Simulation summary

crystal; symmetry; case; theory; result
Mg2CuGa8; P4/mmm; -; r2SCAN; average volume per atom 17 Å³ per atom
corundum-type indium oxide; -; holes in the valence band; r2SCAN+SOC; "Seebeck coefficient at 300 K and a carrier concentration of 1e+18 cm⁻³ 805 μV/K; Seebeck coefficient at 300 K and a carrier concentration of 1e+19 cm⁻³ 607 μV/K; Seebeck coefficient at 300 K and a carrier concentration of 1e+20 cm⁻³ 409 μV/K; Seebeck coefficient at 300 K and a carrier concentration of 1e+21 cm⁻³ 214 μV/K"
Ba2Nb5O9; P4/mmm; -; r2SCAN; "centroid of the Ba-projected phonon DOS 101 cm^-1; centroid of the Nb-projected phonon DOS 227 cm^-1; centroid of the O-projected phonon DOS 412 cm^-1"
ZnAlON; Pna21; -; r2SCANh; calculated band gap 3.3 eV